Calculated properties

crystal, symmetry, functional, result
La₂PdAg₃Sn₄, #115, r2SCAN, states at the Fermi level per eV per atom of its element (La 5d) 0.70; states at the Fermi level per eV per atom of its element (La 4f) 0.11; states at the Fermi level per eV per atom of its element (Pd 4d) 0.30; states at the Fermi level per eV per atom of its element (Ag 4d) 0.072; states at the Fermi level per eV per atom of its element (Sn 5s) 0.060; states at the Fermi level per eV per atom of its element (Sn 5p) 0.41
La₃Ag₂Au₄, #12, r2SCAN, states at the Fermi level per eV per atom of its element (La 5d) 1.30; states at the Fermi level per eV per atom of its element (La 4f) 0.16; states at the Fermi level per eV per atom of its element (Ag 4d) 0.038; states at the Fermi level per eV per atom of its element (Au 5d) 0.061
CaLaIr, #62, r2SCAN, states at the Fermi level per eV per atom of its element (Ca 3d) 0.16; states at the Fermi level per eV per atom of its element (La 5d) 0.47; states at the Fermi level per eV per atom of its element (La 4f) 0.026; states at the Fermi level per eV per atom of its element (Ir 5d) 0.15
YAu₂Al, #166, r2SCAN, states at the Fermi level per eV per atom of its element (Y 4d) 0.71; states at the Fermi level per eV per atom of its element (Au 5d) 0.070; states at the Fermi level per eV per atom of its element (Al 3p) 0.45